First-principles data

formula; symmetry; case; theory; remark; result
HfZr12In3; No. 123; -; r²SCAN; -; resistivity times mean free path along worst axis 25.4 ×10⁻¹⁶ Ω m²
La5Co2Te2; No. 63; -; r2SCAN+rVV10; -; "states at the Fermi level per eV per atom of its element (La 5d) 0.72; states at the Fermi level per eV per atom of its element (La 4f) 0.069; states at the Fermi level per eV per atom of its element (Co 3d) 0.39; states at the Fermi level per eV per atom of its element (Te 5s) 0.008; states at the Fermi level per eV per atom of its element (Te 5p) 0.062"
K2GeSe3; P-1; Al on Ge's site; r2SCAN+rVV10 with HSE06 band edges; further charges may be stable; emission width at 300 K (electron capture at charge 0) 0.45 eV
Cu2PtAl3; No. 65; -; r²SCAN; -; lowest optical phonon at the zone centre (negative if imaginary) 71.21 cm⁻¹
RbK2AgO2; No. 58; -; r²SCAN; -; electron effective mass 0.90 electron masses
Sc3ZrCo3Pd4Sn4; No. 160; -; r²SCAN; the magnetic order is undecided; "largest atomic moment 1.73 μB; magnetisation 0.00 T; size of the spin polarisation at Fermi level 0.00 %; lead of parallel spins over the best other order -6 meV per magnetic atom"
Ga4AlPAs4; No. 160; biaxial ε_∥ = -2.25%, (0001) plane; GGA-PBEsol; -; theoretical band gap 0.8 eV
WMnRh2; P4/mmm; -; r2SCAN + spin-orbit coupling; -; "orbital moments (spins along c, Rh) -0.013 μB; orbital moments (spins along a, Rh) -0.006 μB"
ScInSn2; No. 123; -; r²SCAN; -; formation energy -0.3 eV per atom
Cs3AlTe3; No. 14; T = 300 K; r2SCAN+rVV10; -; "lattice thermal conductivity 0.23 W/(m K); isotopically pure lattice thermal conductivity 0.23 W/(m K); lattice thermal conductivity in 100 nm grains 0.22 W/(m K); lattice thermal diffusivity 0.26 mm²/s; isochoric heat capacity 0.91 MJ/(m³ K); heat capacity weighted anharmonic linewidth percent of frequency 6.2"
ScAu2Zn2; No. 11; -; r²SCAN; elastically unstable; "elastic constant (C44) 36.6 GPa; elastic constant (C55) 34.1 GPa; elastic constant (C66) -0.8 GPa; elastic constant (C15) 2.3 GPa; elastic constant (C25) -2.4 GPa; elastic constant (C35) 1.8 GPa"
Y5Sc5Sn6; Amm2; -; r²SCAN; metallic, and in good metals electrons carry most of the heat; "bulk over shear modulus 1.37; longitudinal sound speed 5.04 km/s; transverse sound speed 3.06 km/s; mean sound speed 3.38 km/s; Debye temperature 341 K; minimum lattice thermal conductivity 0.71 W/(m K)"
CdSn2S3; No. 44; -; r2SCAN+rVV10; -; "hole mass (along a) 0.44 m_e; hole mass (along c) 0.46 m_e; hole mass (along b) 1.7 m_e"
Pt5Cu2Ga; No. 55; -; r²SCAN; -; "permittivity at 633 nm (ε1) -13; permittivity at 633 nm (ε2) 20"
Fe2W3O12; Pbcn; -; r2SCAN+U; -; volume 17 Å³ per atom
Pt5Ga3 on AlN(10-10); -; -; r2SCAN with HSE06 band edges; this method failed its lab check; "electron barrier 2.99 eV; hole barrier 2.62 eV"